Simulation summary

## CaMg$_4$Sc (space group P$\bar{6}$m2, #187)
PBE results
conventional cell volume: 308.3 Å³
number of atoms in the cell: 12

## ZrTi$_2$VC$_4$ (space group Pmmm, #47)
PBE results
conventional cell volume (8 atoms): 84.90 Å³

## GdAg$_4$Cu$_4$In$_3$Ga$_4$Se$_{16}$ (space group P$\bar{4}$, #81)
HSEsol results
conventional cell volume: 783.4 Å³
number of atoms in the cell: 32
volume per atom: 24.48 Å³

## Ag2CdTl (space group Pmm2)
SevenNet-l3i5 (machine-learned potential) results
conventional cell volume: 86.80 Å³
number of atoms in the cell: 4
volume per atom: 21.70 Å³

## ZrSnSSe$_3$ (space group Cm, #8)
HSE06+D3(BJ) results
conventional cell volume (Z = 2): 286.8 Å³

## titanium monotelluride (space group P6$_3$/mmc, #194)
r²SCAN+rVV10 results
conventional cell volume: 90.72 Å³
number of atoms in the cell: 4

## GdBeGe (space group P$\bar{6}$m2, #187)
r2SCAN results
conventional cell volume: 55.44 Å³
number of formula units Z: 1

## Ca$_2$FeP$_2$ (space group Ibam, #72)
PBE results
conventional cell volume (Z = 4): 425.8 Å³
volume per atom: 21.29 Å³

## La2FePd6 (space group Fm-3m)
r2SCAN results
conventional cell volume: 685.1 Å³
number of formula units Z: 4
volume per atom: 19.03 Å³

## YInBi$_2$ (space group P4/mmm, #123)
r²SCAN+rVV10 results
conventional cell volume: 111.5 Å³
number of formula units Z: 1

## tetragonal strontium tungstate
r2SCAN results
conventional cell volume: 352.0 Å³
number of formula units Z: 4

## In4N2PAs (space group R3m)
HISS results
conventional cell volume (hexagonal axes): 488.7 Å³
number of atoms in the cell: 24
volume per atom: 20.36 Å³

## europium ditelluride (space group I4/mcm, #140)
PBE results
conventional cell volume (Z = 4): 394.1 Å³

## MgCd$_3$SeS$_3$ (space group Amm2, #38)
MACE-MPA-0 (machine-learned potential) results
conventional cell volume: 423.3 Å³
number of atoms in the cell: 16

## InGaN2 (space group P3m1)
PBEsol results
conventional cell volume (4 atoms): 53.41 Å³

## epsilon-iron monosilicide
PBE results
conventional cell volume: 88.96 Å³
number of formula units Z: 4

## Ti$_{16}$OsC$_8$As$_7$ (space group P$\bar{6}$m2, #187)
r2SCAN results
conventional cell volume: 423.4 Å³
number of formula units Z: 1
volume per atom: 13.23 Å³

## 2H-molybdenum ditelluride
r²SCAN+rVV10 results
conventional cell volume (6 atoms): 154.1 Å³

## Hf$_2$Co$_2$SbAs (space group I$\bar{4}$2d, #122)
r2SCAN results
conventional cell volume: 412.1 Å³
number of formula units Z: 4

## wurtzite indium phosphide
PBEsol results
conventional cell volume (4 atoms): 101.5 Å³
volume per atom: 25.38 Å³

## B8 beryllium selenide
PBEsol results
conventional cell volume (4 atoms): 57.91 Å³
volume per atom: 14.48 Å³

## Ba$_2$Pd$_3$ (space group R$\bar{3}$m, #166)
PBEsol results
conventional cell volume (hexagonal axes, 15 atoms): 412.1 Å³
volume per atom: 27.47 Å³

## gallium nitride (space group P6$_3$/mmc, #194)
PET-OMat-S (machine-learned potential) results
conventional cell volume: 46.48 Å³
number of formula units Z: 2

## KNi4Sc16Ge4Te16 (space group P-6m2)
r²SCAN+rVV10 results
conventional cell volume (41 atoms): 1082 Å³

## TlSnIF$_2$ (space group Cm, #8)
r2SCAN results
conventional cell volume (Z = 2): 266.1 Å³

## Y2Zr3IrPt2 (space group Cmcm)
r2SCAN results
conventional cell volume: 674.9 Å³
number of atoms in the cell: 32
volume per atom: 21.09 Å³

## MgIrZn$_2$ (space group I4/mmm, #139)
r2SCAN results
conventional cell volume: 114.3 Å³
number of formula units Z: 2

## Ba$_2$LaAl$_2$Sb$_4$ (space group C2/m, #12)
r²SCAN+rVV10 results
conventional cell volume: 593.3 Å³
number of formula units Z: 2
volume per atom: 32.96 Å³

## MgCdGe$_2$P$_3$As (space group P1, #1)
HSE06 results
conventional cell volume: 183.1 Å³
number of formula units Z: 1

## MnP-type chromium arsenide
r²SCANh results
conventional cell volume: 135.4 Å³
number of formula units Z: 4

## Ba$_3$P$_2$O$_2$Se$_6$ (space group P$\bar{3}$m1, #164)
B3LYP results
conventional cell volume: 388.9 Å³
number of atoms in the cell: 13
volume per atom: 29.92 Å³

## CuBi3O6 (space group P2/m)
PBEsol results
conventional cell volume: 143.5 Å³
number of formula units Z: 1
volume per atom: 14.35 Å³